Computed values

Calculations on Fr4HfTe4 (Fmm2) with DFT-r2SCAN yield a conventional cell volume (Z = 4) of 1941 Å³ and a volume per atom of 53.91 Å³.
With PET-OMat-S (machine-learned potential), we obtain for α-CsPbI3 (Pm-3m) a unit cell volume (5 atoms) of 261.5 Å³ and a volume per atom of 52.30 Å³.
Calculations on La3Ti2AlO9 (P-3m1) with DFT-PBE yield a cell volume (Z = 1) of 179.4 Å³.
With PET-OMat-S (machine-learned potential), we obtain for rhombohedral Ca₂Cu₃As (R-3m) a unit-cell volume (hexagonal axes) of 325.4 Å³, a number of atoms in the cell of 18 and a volume per atom of 18.08 Å³.